Computed values

Task: estimate the r²SCAN+U result for MnCrMoO6 (P42nm).
Answer: cell volume (18 atoms) 182.9 Å³ and volume per atom 10.16 Å³

Q: What does LAK give for zinc-blende GaSb?
A: The cell volume is 245.0 Å³, the number of atoms in the cell is 8 and the volume per atom is 30.62 Å³.

Q: What does LDA give for Hg2Zn3S4Se (Imm2)?
A: The cell volume (20 atoms) is 430.9 Å³.

Q: What does r2SCAN give for hexagonal Ba3Zn3Bi4 (P6_3mc)?
A: The cell volume (20 atoms) is 703.2 Å³ and the volume per atom is 35.16 Å³.

Task: estimate the PET-OMAD-S (machine-learned potential) result for beta-MoSi2.
Answer: cell volume 119.0 Å³ and number of atoms in the cell 9

Q: What does PBE give for cubic RbZnF3?
A: The cell volume (Z = 1) is 73.64 Å³.

Q: What does AM05 give for rhombohedral InGaO3 (R3c)?
A: The cell volume (hexagonal axes) is 337.5 Å³ and the number of formula units Z is 6.

Q: What does HSE06 give for Sr4CdHgAs4 (Cm)?
A: The cell volume is 580.1 Å³, the number of formula units Z is 2 and the volume per atom is 29.01 Å³.

Task: estimate the SevenNet-0 (machine-learned potential) result for orthorhombic MoNbNi (Ima2).
Answer: cell volume (Z = 4) 179.8 Å³ and volume per atom 14.99 Å³

Task: estimate the PBEsol result for hexagonal Ag3Al (P-6m2).
Answer: cell volume (Z = 1) 65.33 Å³

Task: estimate the r²SCAN+rVV10 result for BiInSe3 (R3m).
Answer: cell volume (hexagonal axes) 407.6 Å³ and number of formula units Z 3

Q: What does r2SCAN give for rhombohedral NaBrF6 (R-3)?
A: The cell volume (hexagonal axes, 24 atoms) is 348.2 Å³.

Q: What does vdW-DF3-opt2 give for BaTh2C6 (C2/m)?
A: The cell volume (Z = 2) is 305.5 Å³.

Task: estimate the vdW-DF2 result for triclinic KSbSe2 (P-1).
Answer: cell volume 566.7 Å³ and number of atoms in the cell 16

Q: What does SevenNet-l3i5+D3(BJ) (machine-learned potential) give for tetragonal LaScNb2O8 (I-4)?
A: The cell volume (Z = 2) is 303.2 Å³.

Task: estimate the HSE06 result for Zn2Si2PSb2As (C2).
Answer: cell volume 379.7 Å³, number of atoms in the cell 16 and volume per atom 23.73 Å³

Q: What does PET-OMAD-S (machine-learned potential) give for cubic PdSe2 (Pa-3)?
A: The cell volume (12 atoms) is 232.7 Å³ and the volume per atom is 19.39 Å³.

Task: estimate the r2SCAN result for LuCuSn (P63/mmc).
Answer: cell volume 123.1 Å³ and number of atoms in the cell 6

Task: estimate the r2SCAN result for monoclinic RbLi(NO3)2 (Cm).
Answer: cell volume 279.4 Å³ and number of formula units Z 2

Task: estimate the PBEsol result for HfZrMo2N4 (Pmm2).
Answer: cell volume 84.98 Å³, number of atoms in the cell 8 and volume per atom 10.62 Å³

Q: What does r2SCAN give for MgB2O4 (C2/c)?
A: The cell volume (Z = 4) is 218.4 Å³.

Q: What does PBEsol give for monoclinic ScGa3O6 (Cm)?
A: The cell volume is 223.4 Å³ and the number of atoms in the cell is 20.

Q: What does r2SCAN give for trigonal PbGaGeH (P3m1)?
A: The cell volume is 76.88 Å³ and the number of formula units Z is 1.

Task: estimate the PBE result for V4MnB2Ge (I4/mcm).
Answer: cell volume (Z = 4) 356.8 Å³

Task: estimate the SCAN+rVV10 result for cubic Mg2Sc6O (Fm-3m).
Answer: cell volume (Z = 4) 747.5 Å³

Q: What does PET-MAD-S 1.6 (machine-learned potential) give for monoclinic Y3Sc2InN6 (C2/m)?
A: The cell volume (24 atoms) is 319.4 Å³ and the volume per atom is 13.31 Å³.

Q: What does r2SCAN give for NaLiNi2Ge2 (P4mm)?
A: The cell volume is 103.1 Å³ and the number of atoms in the cell is 6.

Q: What does PBEsol give for tetragonal ThRh2Zn (P4/mmm)?
A: The cell volume (Z = 1) is 69.04 Å³.

Task: estimate the r2SCAN result for tetragonal LaPr3Co8Sb8 (P4/mmm).
Answer: cell volume (Z = 1) 405.4 Å³ and volume per atom 20.27 Å³

Task: estimate the PBEsol result for rhombohedral Ru6GeSn (R-3m).
Answer: cell volume (hexagonal axes, 24 atoms) 345.6 Å³

Task: estimate the PBEsol result for tetragonal GdAu2Ge2 (I4/mmm).
Answer: cell volume (Z = 2) 195.4 Å³

Task: estimate the optPBE-vdW result for NbTa2W3 (Cmm2).
Answer: cell volume 206.0 Å³ and number of atoms in the cell 12